1. Rb2CuAuC4 in Pmmm, at 0.5 GPa: DFT-HSE06 longest distance from C to its first shell of neighbours 1.240 Å, change in volume -3.182 %
2. C8H6Se2 in P21/c, under 1.5 GPa pressure: r²SCAN+D3(BJ) longest distance from C to its first shell of neighbours 1.428 Å, change in volume -9.052 %
3. C20H14N4 in P-1, under 6 GPa pressure: HSE06+D3 longest distance from C to its first shell of neighbours 1.427 Å, change in volume -21.91 %